Sc-Rh-Ga compound Sc3RhGa3 (No. 12); r2SCAN; elastic constant (C44): 64.3 GPa; elastic constant (C55): 51.5 GPa; elastic constant (C66): 49.5 GPa; elastic constant (C15): 2.3 GPa; elastic constant (C25): 5.5 GPa; elastic constant (C35): 5.8 GPa
NdMo6S8 (R-3); r2SCAN; states at the Fermi level: 0.40 per eV per atom
Fr2ZnGe (francium zinc germanide) (No. 63); r2SCAN; energy above hull: 0.0 meV/atom; density: 5.94 g/cm³; formation energy with spin-orbit coupling: -0.141 eV/atom
Ga3GeSbAs2 (No. 44); HSE06; calculated band gap: 0.66 eV
Sr-Ga compound Sr2Ga (No. 63); r2SCAN; field gradient Vzz (Ga): 3.62 ×10²¹ V/m²; field gradient's asymmetry (Ga): 0.34; quadrupole coupling size (Ga): 14.9 MHz; highest NQR line (Ga): 7.62 MHz
L10 VRh; r2SCAN (remark: has imaginary modes; without LO-TO splitting); highest zone-center phonon: 255 cm-1
Pd3Bi (Pmma); r2SCAN; bulk modulus: 138 GPa
Cu3O2 (R-3m); MACE-MPA-0 (machine-learned potential); shear modulus (Hill average): 10.30 GPa; Young's modulus (Hill average): 27.86 GPa; elastic constant C11: 55.11 GPa; elastic constant C12: 34.94 GPa; elastic constant C13: 21.09 GPa; elastic constant C33: 34.70 GPa
Li2AgIn8 (P4/mmm); r2SCAN; nearest neighbours (Ag–In): 2.86 Å; nearest neighbours (In–In): 3.12 Å; nearest neighbours (Li–In): 3.15 Å
Sn6GeSi5 (No. 156), neutral point defect F_i, periodic cell with 36 atoms; LDA; calculated gap between filled and empty levels: 0.000 eV
Rb6ZrF12 (rubidium zirconium fluoride) (No. 148); r2SCAN; mean Bader basin volume (Rb): 26.3 Å³; mean Bader basin volume (Zr): 9.9 Å³; mean Bader basin volume (F): 18.1 Å³
amorphous silicon-nitrogen-oxygen (40 at.% Si, 40 at.% N and 20 at.% O), point defect Re_Si, average over sites; r2SCAN (remark: the same calculation in HSE06 failed its lab check in oxides; a learned potential made the glass); transition level above valence band (+2/+1): -0.28 eV; transition level above valence band (+1/0): 0.78 eV; transition level above valence band (0/-1): 2.03 eV